(001)-oriented K$_8$Sc$_9$Zr$_{18}$O$_{18}$N$_{18}$ surface (Cm) by the study of adsorption in HSE06+D4 (starting from r2SCAN's structures) → adsorption energy of CO by HSE06+D4 -0.40 eV